Simulation summary

HgCd2Se2S (Cmc21), F on Se's site, in the growth that favours it most by r²SCAN+rVV10 with HSE06 band edges (remark: further charges may be stable) → formation energy in the +1 charge state with the Fermi level at the valence band maximum 0.11 eV, formation energy in the -1 charge state with the Fermi level at the valence band maximum 2.47 eV
cubic Mg-Ti-Ir-Al compound MgTiIrAl (F4̄3m), C on the Al site (C_Al), in the growth that favours it most by r²SCAN with HSE06 band edges (remark: further charges may be stable) → formation energy in the +1 charge state with the Fermi level at the valence band maximum 5.33 eV, formation energy in the 0 charge state with the Fermi level at the valence band maximum 4.76 eV, formation energy in the -1 charge state with the Fermi level at the valence band maximum 4.77 eV, formation energy in the -3 charge state with the Fermi level at the valence band maximum 5.21 eV
orthorhombic Mg₄Se₃S (Pmn2₁), F on the Se site (F_Se), site 4b at 0.25 0.33 0.12, in the growth that favours it most by r²SCAN+rVV10 with HSE06 band edges → formation energy in the +1 charge state with the Fermi level at the valence band maximum -0.94 eV, formation energy in the 0 charge state with the Fermi level at the valence band maximum 2.05 eV, formation energy in the -1 charge state with the Fermi level at the valence band maximum 5.42 eV
monoclinic Rb₂(OH)Br (P2₁/m), vacancy on the Br sublattice (V_Br), in the growth that favours it most by r²SCAN+rVV10 with HSE06 band edges → formation energy in the +1 charge state with the Fermi level at the valence band maximum -3.43 eV, formation energy in the 0 charge state with the Fermi level at the valence band maximum 0.32 eV, formation energy in the -1 charge state with the Fermi level at the valence band maximum 5.39 eV
tetragonal tantalum vanadium oxide (Ta₉VO₂₅) (I4̄), vacancy on the Ta sublattice (v_Ta), site 8g at 0.12 0.68 1.0, in the growth that favours it most by r²SCAN with HSE06 band edges (remark: further charges may be stable) → formation energy in the +3 charge state with the Fermi level at the valence band maximum 3.11 eV, formation energy in the +2 charge state with the Fermi level at the valence band maximum 3.86 eV, formation energy in the +1 charge state with the Fermi level at the valence band maximum 5.46 eV, formation energy in the 0 charge state with the Fermi level at the valence band maximum 6.68 eV, formation energy in the -1 charge state with the Fermi level at the valence band maximum 7.89 eV, formation energy in the -2 charge state with the Fermi level at the valence band maximum 10.76 eV
monoclinic Ga₂Si₂O₇ (P2₁/c), vanadium on the Ga site, in the growth that favours it most by r²SCAN with HSE06 band edges → formation energy in the +2 charge state with the Fermi level at the valence band maximum -3.63 eV, formation energy in the +1 charge state with the Fermi level at the valence band maximum -2.65 eV, formation energy in the -1 charge state with the Fermi level at the valence band maximum 5.47 eV
tetragonal CaB₂C₂ (I4/mcm), B-on-C antisite (B_C), in the growth that favours it most by r²SCAN with HSE06 band edges (remark: further charges may be stable) → formation energy in the +3 charge state with the Fermi level at the valence band maximum 2.73 eV, formation energy in the +2 charge state with the Fermi level at the valence band maximum 2.14 eV, formation energy in the +1 charge state with the Fermi level at the valence band maximum 2.22 eV, formation energy in the 0 charge state with the Fermi level at the valence band maximum 2.23 eV, formation energy in the -1 charge state with the Fermi level at the valence band maximum 2.94 eV
rhombohedral CaAl₂O(BO₃)₂ (R3̄c), Si on the Al site (Si_Al), in the growth that favours it most by r²SCAN with HSE06 band edges → formation energy in the +1 charge state with the Fermi level at the valence band maximum -3.43 eV, formation energy in the 0 charge state with the Fermi level at the valence band maximum 1.62 eV, formation energy in the -1 charge state with the Fermi level at the valence band maximum 7.89 eV
BN (F-43m), Si on N's site, in the growth that favours it most by r²SCAN with HSE06 band edges (remark: further charges may be stable) → formation energy in the 0 charge state with the Fermi level at the valence band maximum 9.68 eV, formation energy in the -1 charge state with the Fermi level at the valence band maximum 12.76 eV
hexagonal silver copper aluminum oxide (AgCuAl₂O₄) (P6̄m2), vacancy on the O sublattice (V_O), site 2g at 0 0 0.18, in the growth that favours it most by r²SCAN with HSE06 band edges (remark: further charges may be stable) → formation energy in the +2 charge state with the Fermi level at the valence band maximum 2.85 eV, formation energy in the +1 charge state with the Fermi level at the valence band maximum 3.13 eV, formation energy in the 0 charge state with the Fermi level at the valence band maximum 3.87 eV
Sr2MgSb2 (Cmc21), interstitial Sb, in the growth that favours it most by r²SCAN+rVV10 with HSE06 band edges → formation energy in the +3 charge state with the Fermi level at the valence band maximum 1.30 eV, formation energy in the +2 charge state with the Fermi level at the valence band maximum 1.03 eV, formation energy in the 0 charge state with the Fermi level at the valence band maximum 1.64 eV, formation energy in the -1 charge state with the Fermi level at the valence band maximum 2.33 eV, formation energy in the -2 charge state with the Fermi level at the valence band maximum 4.42 eV
MgSiAsP (I212121), Nb on Si's site, in the growth that favours it most by r²SCAN with HSE06 band edges → formation energy in the +1 charge state with the Fermi level at the valence band maximum 1.54 eV, formation energy in the 0 charge state with the Fermi level at the valence band maximum 2.42 eV, formation energy in the -1 charge state with the Fermi level at the valence band maximum 4.18 eV, formation energy in the -2 charge state with the Fermi level at the valence band maximum 6.88 eV